First-principles data

Q: What does SevenNet-l3i5 (machine-learned potential) give for CsK3Te2Cl8I4 in P-4m2?
A: The unit cell volume is 665.7 Å³, the number of formula units Z is 1 and the volume per atom is 36.98 Å³.

Task: estimate the r²SCAN result for Fe2RuAl6 in C222.
Answer: volume of the unit cell (18 atoms) 239.6 Å³

Task: estimate the r²SCAN result for CsTl2TaO4 in Cm.
Answer: volume of the conventional unit cell 371.6 Å³ and number of atoms in the cell 16

Task: estimate the r²SCAN result for Li3MgW2Pd18 in I4mm.
Answer: cell volume V (Z = 2) 706.0 Å³

Task: estimate the r²SCAN result for Nb3VN4 in P-6m2.
Answer: unit cell volume (8 atoms) 82.48 Å³ and volume per atom 10.31 Å³

Q: What does HSE give for barium peroxide in Immm?
A: The unit cell volume is 109.6 Å³ and the number of atoms in the cell is 6.

Q: What does r²SCAN give for Cs6CaGe8 in Pa-3?
A: The volume of the unit cell is 2680 Å³, the number of formula units Z is 4 and the volume per atom is 44.67 Å³.

Q: What does PET-OMat-S (machine-learned potential) give for WFeIr2 in I4/mmm?
A: The volume of the conventional unit cell (Z = 2) is 112.4 Å³.

Task: estimate the PET-OMat-S (machine-learned potential) result for Pd4NiCuGa2 in P4/mmm.
Answer: conventional cell volume (Z = 1) 111.7 Å³ and volume per atom 13.96 Å³

Task: estimate the SevenNet-0 (machine-learned potential) result for Sn2Ge2STe3 in P-1.
Answer: unit cell volume 226.4 Å³, number of formula units Z 1 and volume per atom 28.30 Å³

Q: What does r2SCAN+rVV10 give for Li4Pt3Zn2 in Cccm?
A: The unit cell volume is 471.2 Å³, the number of atoms in the cell is 36 and the volume per atom is 13.09 Å³.

Task: estimate the r²SCAN result for HfW24O50 in P3.
Answer: unit-cell volume 817.5 Å³, number of atoms in the cell 75 and volume per atom 10.90 Å³

Q: What does HSE give for Nb2SnO6 in C2/m?
A: The volume of the conventional unit cell is 260.2 Å³, the number of atoms in the cell is 18 and the volume per atom is 14.45 Å³.

Q: What does PET-OMAD-S (machine-learned potential) give for MgPbSSe in P3m1?
A: The unit cell volume is 120.6 Å³, the number of atoms in the cell is 4 and the volume per atom is 30.16 Å³.

Task: estimate the GGA-PBEsol result for Fe2PtNi3 in R-3m.
Answer: conventional cell volume (hexagonal axes) 415.1 Å³ and number of formula units Z 6

Task: estimate the MS-PBEl result for hexagonal-diamond germanium in P63/mmc.
Answer: volume of the conventional unit cell 92.68 Å³, number of atoms in the cell 4 and volume per atom 23.17 Å³

Task: estimate the r2SCAN+U result for NiHPO4·H2O in Cmc21.
Answer: volume of the conventional unit cell 405.6 Å³, number of atoms in the cell 40 and volume per atom 10.14 Å³

Q: What does BEEF-vdW give for Ta3V3FeIr in R3?
A: The unit-cell volume (hexagonal axes, Z = 3) is 362.1 Å³ and the volume per atom is 15.09 Å³.

Task: estimate the r²SCAN result for anti-La2O3-type Mg3Sb2.
Answer: unit cell volume (5 atoms) 130.9 Å³

Task: estimate the LDA result for Pb4CdSe2Te3 in R3m.
Answer: cell volume (hexagonal axes) 866.3 Å³ and number of atoms in the cell 30

Task: estimate the GGA-PBE result for Sc2CN in P4/mmm.
Answer: unit-cell volume (4 atoms) 48.72 Å³

Q: What does GFN1-xTB (tight binding) give for BAs in Fm-3m?
A: The unit-cell volume is 91.93 Å³ and the number of atoms in the cell is 8.

Q: What does r2SCAN+D3(BJ) give for thorium triselenide in P21/m?
A: The volume of the unit cell is 232.8 Å³ and the number of formula units Z is 2.

Q: What does rev-vdW-DF2 give for CuFeOTe in P4/nmm?
A: The cell volume is 143.6 Å³, the number of formula units Z is 2 and the volume per atom is 17.96 Å³.